Ca$_{8}$AsP$_{3}$I$_{4}$ [R$\bar{3}$m], point defect $\mathrm{O_{I}}$, position 9d, fractional coordinates 0.5, 0, 0.5, growth limit with the lowest E$_{form}$ for this defect | r2SCAN+rVV10 with HSE06 band edges (remark: further charges may be stable) | formation energy with Fermi level in mid gap 2.46 eV
NaCa2Si3O8(OH) [P-1], Na vacancy, in the growth that favours it most | r2SCAN with HSE06 band edges (remark: further charges may be stable) | formation energy with Fermi level in mid gap -0.07 eV
beta-InSe, point defect $\mathrm{V_{In}}$, at the chemical potential limit most favorable to the defect | r2SCAN+rVV10 with HSE06 band edges | formation energy with Fermi level in mid gap 1.78 eV
AgCuGa$_{2}$Se$_{4}$ [I$\bar{4}$], point defect $\mathrm{Ag_{Cu}}$, at the chemical potential limit most favorable to the defect | r2SCAN with HSE06 band edges | formation energy with Fermi level in mid gap 0.02 eV
ZnAlPSe [R3m], Al on Zn's site, in the growth that favours it most | r2SCAN with HSE06 band edges (remark: further charges may be stable) | formation energy with Fermi level in mid gap -0.02 eV
wurtz-stannite Ag$_{2}$ZnSiS$_{4}$, point defect $\mathrm{Zn_{Ag}}$, at the chemical potential limit most favorable to the defect | r2SCAN with HSE06 band edges | formation energy with Fermi level in mid gap 0.95 eV
TlNdS2 [R-3m], Mg on Nd's site, in the growth that favours it most | r2SCAN+rVV10 with HSE06 band edges | formation energy with Fermi level in mid gap -0.04 eV
ordered Cd$_{0.875}$Zn$_{0.125}$Te [F$\bar{4}$3m], point defect $\mathrm{Ni_{Zn}}$, at the chemical potential limit most favorable to the defect | r2SCAN+rVV10 with HSE06 band edges | formation energy with Fermi level in mid gap 0.74 eV